Simulation summary

r²SCAN run on PtCoGeSi [Pmn21, No. 31] finished: volume of the conventional unit cell = 112.0 Å³, number of formula units Z = 2
PET-OMat-S (machine-learned potential) run on Fe2PtNi [Pmmm, No. 47] finished: volume of the conventional unit cell (4 atoms) = 50.66 Å³
r²SCAN run on NbTaC2 [P3m1] finished: volume of the conventional unit cell = 224.3 Å³, number of formula units Z = 4, volume per atom = 14.02 Å³
MACE-MPA-0 (machine-learned potential) run on Ta2NbSi6 [C222] finished: volume of the conventional unit cell (18 atoms) = 261.4 Å³